Q: What does r²SCAN, of the electrons alone, at long wavelengths give for CaAgVO4 in Pnma?
A: The birefringence Δn is 0.175 and the optical refractive index is 2.021.

Q: What does r²SCAN shifted to the HSE06 gap + spin-orbit coupling give for Na2BiScO4 in P2/m?
A: The static index of refraction (electronic only) is 2.15, the ε_inf is 4.64, the optical constant n at 589 nm is 2.26, the Δn (long-wavelength limit) is 0.225, the Δn(589 nm) is 0.249 and the Abbe number V_d is 13.

Q: What does r²SCAN with HSE06 band edges give for lithium incorporated on the cadmium sublattice in Suzuki-type Na₆CdCl₈?
A: The unpaired electron number in the q = +1 state is 0.00, the unpaired electron number in the q = 0 state is 1 and the unpaired electron number in the q = -1 state is 0.00.

Q: What does r²SCAN with HSE06 band edges give for nitrogen incorporated on the oxygen sublattice in In₂O(PO₄) in P1̄ (Wyckoff site 2i, x = 0.21, y = 0.18, z = 0.71)?
A: The unpaired electron number in the q = +1 state is 0.00, the unpaired electron number in the q = 0 state is 1 and the unpaired electron number in the q = -1 state is 0.00.

Q: What does r2SCAN meta-GGA give for Ba4Sr4Cu7CoO24 in Cm?
A: The barium 5p occupation number per atom is 5.9, the Ba 5p-band center vs. E_F (occupied states) is -9.64 eV, the copper 3d occupation number per atom is 8.9, the Cu 3d-band center vs. E_F (occupied states) is -3.36 eV, the cobalt 3d occupation number per atom is 6.8 and the Co 3d-band center vs. E_F (occupied states) is -4.44 eV.

Q: What does HSE06 + spin-orbit coupling give for holes in C2H5KN3O4PS in P-1 (remark: The holes are so heavy that they may hop rather than move in bands, which the calculation assumes)?
A: The maximum power factor divided by relaxation time at room temperature is 2.2 ×10¹⁰ W/(m K² s), the maximum power factor divided by relaxation time at 600 K is 1.7 ×10¹⁰ W/(m K² s) and the maximum power factor divided by relaxation time at 900 K is 1.5 ×10¹⁰ W/(m K² s).

Q: What does r²SCAN+rVV10 give for SrSbAs in Cmm2?
A: The DOS at E_F with SOC is 0.27 per eV per atom.

Task: estimate the r2SCAN meta-GGA result for Ni3Ga2Al2 in R-3m.
Answer: bare intraband plasma frequency ħω_p 5.88 eV, smallest principal value of unscreened ħω_p 5.43 eV, lowest plasmon energy 16.84 eV, −ε′/ε″ (633 nm) 0.48, solar energy absorption of an opaque layer 39 % and fraction of daylight transmitted by a 10-nm-thick film 41 %

Q: What does DFT (PBEsol) give for the (131) face of Cr₅C₄N in Amm2 (spin-restricted)?
A: The specific surface energy is 4.24 J/m2.

Q: What does r2SCAN meta-GGA give for BiAlTeO₆ in P312?
A: The modulus of rigidity (G) is 77.2 GPa, the E-modulus is 199 GPa, the Poisson's ratio is 0.29, the density ρ is 6.81 g/cm³, the modulus of hydrostatic compression is 152 GPa and the universal elastic anisotropy index is 0.67.

Task: estimate the r²SCAN+rVV10 with HSE06 band edges result for praseodymium incorporated on the thulium sublattice in CsTmZnTe₃ in Cmcm (growth conditions most conducive to defect formation).
Answer: formation energy with the Fermi level at midgap 0.02 eV

Q: What does vdW-DF-cx give for As₅Te₄ in P3̄m1?
A: The atomic volume is 25.0 Å³ per atom.

Task: estimate the r2SCAN meta-GGA result for Co₄Ni₁₅Ir in P4/mmm.
Answer: DOS at E_F with SOC 1.05 per eV per atom and cohesive energy with SOC 4.65 eV atom⁻¹

Q: What does r2SCAN meta-GGA give for BaRuO₄ in P2₁/c?
A: The Ba root mean square displacement (1D RMSD) at 0 K is 0.041 angstrom, the Ru root mean square displacement (1D RMSD) at 0 K is 0.041 angstrom and the O root mean square displacement (1D RMSD) at 0 K is 0.074 angstrom.

Task: estimate the r2SCAN meta-GGA result for HfRhAl in Pnma.
Answer: absorption cross section per unit volume of a small sphere in water from 400 to 700 nm 13 μm²/μm³ and absorption cross section per unit volume of a small sphere in water from 700 to 1350 nm 5.0 μm²/μm³

Q: What does r²SCAN with HSE06 band edges give for a vacant zinc site in ordered ZnSe₀.₂₅S₀.₇₅ in R3m (3a site at x = 0, y = 0, z = 0, growth conditions giving the lowest defect formation energy)?
A: The formation energy with the Fermi level at midgap is 0.88 eV.

Q: What does DFT (PBEsol) give for Nb2Co4Si3 in P-3m1 (on the lattice of Nb2Co4Al3)?
A: The density of states N(E) averaged over approximately E_F ± 0.2 eV is 0.776 states/eV per atom, the spin polarisation in the vicinity of the Fermi level is -35.21 %, the largest on-site spin moment is 1.062 μB, the MAE (positive for easy axis) is 0.065 meV/atom, the uniaxial magnetocrystalline anisotropy constant K_u (positive for easy axis) is 0.801 MJ/m³ and the m_L (most magnetic element) is 0.034 μB.

Task: estimate the r²SCAN+U result for Rb₂CuV₂O₄(PO₄)₂ in P2₁/c.
Answer: V_zz at the Rb nucleus -4.10 ×10²¹ V/m², η_Q(Rb) 0.81, magnitude of C_Q(Rb) 13.2 MHz, highest NQR transition frequency for Rb 7.30 MHz, V_zz at the Cu nucleus -11.2 ×10²¹ V/m² and η_Q(Cu) 0.21

Task: estimate the SOGGA result for the (101̄0) face of Y₃NiGa₃Sn₂ in P6̄2m (t_film = 6.2 Å).
Answer: WF 3.54 eV

Q: What does r2SCAN meta-GGA give for the (111) surface of Ca2Ir5B4 in Fmmm (ending in half a plane of Ir over Ca)?
A: The WF is 3.78 eV.

Task: estimate the r2SCAN meta-GGA result for La3SnO in Pm-3m.
Answer: superconducting transition temperature for μ* = 0.10 5.4 K and superconducting transition temperature for μ* = 0.16 3.1 K

Task: estimate the r2SCAN meta-GGA result for Ta6S in C2/c (at 600 K) (remark: metallic, and in good metals electrons carry most of the heat; the lattice part leaves out scattering by electrons, so may be too high).
Answer: κ_L along a in a single 100 nm grain 2.4 W/(m K), κ_L along b in a single 100 nm grain 3.0 W/(m K) and single-grain lattice thermal conductivity κ_l (c axis, 100 nm grain) 2.1 W/(m K)

Task: estimate the r²SCAN+rVV10 result for FeSc₇Br₁₂ in R3̄.
Answer: effective mass of electrons in the (001) plane 26 m_0 and electron effective mass along c 4.1 m_0

Task: estimate the r2SCAN meta-GGA result for SrPdIn₂ in Cmcm.
Answer: plasma frequency 4.29 eV, Fermi-surface rms average of v_F 6.47 ×10⁵ m/s, figure of merit ρ_0λ 18.6 ×10⁻¹⁶ Ω m², ħω_p,min 3.85 eV, largest principal plasma frequency 4.75 eV and electrical resistivity times electron mean free path (ρ·λ) for transport along the best axis 15.8 ×10⁻¹⁶ Ω m²